With r²SCAN+rVV10, we obtain for Nb6C5(11-1) (C2/m)/HfO2(101) (P42/nmc) (remark: this method failed a lab check: work of separation) a work per unit area to separate the interface into two free surfaces of 2.02 J m-2.

Calculations on Ta(100) (Im-3m)/GeSe(100) (Pnma) with r²SCAN+rVV10 (remark: this method failed a lab check: work of separation) yield a work per unit area to separate the interface into two free surfaces of 3.40 J m-2.

With r²SCAN+rVV10, we obtain for NbTe4(100) (P4/mcc)/Cr2AlC(0001) (P63/mmc) a work per unit area to separate the interface into two free surfaces of 2.37 J m-2, a shortest film–substrate distance of 2.47 Å and a Φ(NbTe4) − Φ(Cr2AlC) of 0.08 eV.

With r²SCAN+rVV10, we obtain for Fm-3m Pt(100) on Pa-3 MgTe2(100) (remark: this method failed a lab check: work of separation) a work per unit area to separate the interface into two free surfaces of 2.22 J m-2.

Calculations on Ag(110) (Fm-3m)/InS(010) (Pnnm) with r²SCAN+rVV10 (remark: this method failed a lab check: work of separation) yield a work per unit area to separate the interface into two free surfaces of 1.15 J m-2.

Calculations on YSi2(11-20) (P6/mmm)/In4Sn3O12(001) (P-1) with r²SCAN+rVV10 (remark: this method failed a lab check: work of separation) yield a work per unit area to separate the interface into two free surfaces of 1.99 J m-2.

Calculations on Pd(001) in contact with W-terminated W2B(001) with r²SCAN+rVV10 (remark: this method failed its lab check) yield a reversible work per unit area to separate the interface into two free surfaces of 5.82 J m-2, a work of adhesion (limited to the metal's work of cohesion) of 4.20 J m-2 and a Young's contact angle of 0 °.

Calculations on Mg2Ge(110) (Fm-3m)/RuSi(110) (P213) with r²SCAN+rVV10 yield a work per unit area to separate the interface into two free surfaces of 2.54 J m-2, a shortest film–substrate distance of 2.51 Å and an interface dipole of -1.55 eV.

Calculations on Sn(100) on N-ended Ti3AlN(001) (antiperovskite structure) with r²SCAN+rVV10 (remark: this method failed its lab check) yield a reversible work per unit area to separate the interface into two free surfaces of 1.96 J m-2, a work of adhesion (limited to the metal's work of cohesion) of 1.19 J m-2 and a Young's contact angle of 0 °.

With r²SCAN+rVV10, we obtain for HfO2(111) (Fm-3m)/InSe(0001) (P63/mmc) a work per unit area to separate the interface into two free surfaces of 0.27 J m-2, a shortest film–substrate distance of 3.21 Å and an interface dipole of 0.06 eV.

Calculations on ZnS(110) (F-43m)/Sb2Te2Se(0001) (R-3m) with r²SCAN+rVV10 yield a work per unit area to separate the interface into two free surfaces of 0.264 J m-2, a shortest film–substrate distance of 3.49 Å and an interface dipole of 0.243 eV.

With r²SCAN+rVV10, we obtain for Fdd2 PdF4(100) on P63/mmc WSe2(0001), fit 2 a work per unit area to separate the interface into two free surfaces of 0.833 J m-2, a shortest film–substrate distance of 2.67 Å and an interface dipole of 5.05 eV.